Within DFT-HSE06, ordered Ga0.5Al1.5O3 (#2) is found to have a formation energy from the elements of -2.84 eV per atom.

ZnPtF6 (#148) was studied in DFT-r2SCAN, where its formation energy from the elements equals -1.96 eV per atom.

Within r2SCAN+rVV10, Ba3Ga2Sb4 (C2/m) is found to have a formation energy from the elements of -0.88 eV per atom.

BaPdGe2 (#59) was studied in DFT-r2SCAN, where its formation energy from the elements equals -0.67 eV per atom.

B4N3P (#6) was studied in LAK (remark: doubtful: it includes the strain energy of another functional's geometry), where its formation energy from the elements equals -0.57 eV per atom.

Within PET-MAD-S 1.6 (machine-learned potential), TiAl2Si2 (#164) is found to have a formation energy from the elements of -0.09 eV per atom.

Within DFT-r2SCAN, Zr3Fe2Si4 (#12) is found to have a formation energy from the elements of -0.70 eV per atom.

Within DFT-r2SCAN, Fe3H (#115) is found to have a formation energy from the elements of 0.03 eV per atom.

Within DFT-r2SCAN, CaGeO3 perovskite (#62) (remark: doubtful: it includes the strain energy of another functional's geometry) is found to have a formation energy from the elements of -2.51 eV per atom. Measurements on CaGeO3 (triclinic, P-1) find a formation enthalpy of -1285.3 kJ/mol (298 K).

MoO2F2 (P-3) was studied in DFT-r2SCAN, where its formation energy from the elements equals -2.41 eV per atom. As measured, MoO2F2 (phase not stated) has a formation enthalpy of -2.487 eV/atom (298 K).

Sc2Zr2Cd (#139) was studied in rev-vdW-DF2, where its formation energy from the elements equals -0.14 eV per atom.

Sr2PtNi3 (R-3m) was studied in DFT-PBEsol, where its formation energy from the elements equals -0.24 eV per atom.

Within DFT-r2SCAN, Li2NpPuN4 (#119) is found to have a formation energy from the elements of -1.24 eV per atom.

Within DFT-r2SCAN, Ca4Fe6Ni5 (P-62m) is found to have a formation energy from the elements of 0.09 eV per atom.

TiTaMoIr (#216) was studied in RPA@r2SCAN, where its formation energy from the elements equals -0.61 eV per atom.

Within r2SCAN+U, CoCrO4H2 (#164) is found to have a formation energy from the elements of -1.54 eV per atom.